DFT results

formula	symmetry	theory	resistivity times mean free path along worst axis [×10⁻¹⁶ Ω m²]
BaPd2Zn3	Cmcm	r²SCAN	24.3
tetragonal Ga4Ir3Ni	I4/mmm	r²SCAN	18.5